Computed values

Ga2NP (space group P-4m2) by PBEsol -> lowest optical phonon at the zone centre (negative if imaginary) 126.3 cm⁻¹, mean linear thermal expansion coefficient at 300 K 5.528 10⁻⁶/K, thermal expansion coefficient across the c axis at 300 K 6.459 10⁻⁶/K, thermal expansion coefficient along the c axis at 300 K 3.667 10⁻⁶/K, mean Grüneisen parameter at 300 K 0.885, heat capacity at constant pressure at 300 K 82.44 J/(mol K)
SrAlSiH (space group P3m1) by PBEsol -> mean linear thermal expansion coefficient at 300 K 13.01 10⁻⁶/K, mean Grüneisen parameter at 300 K 1.147, heat capacity at constant pressure at 300 K 73.92 J/(mol K), entropy at 298.15 K 88.52 J/(mol K)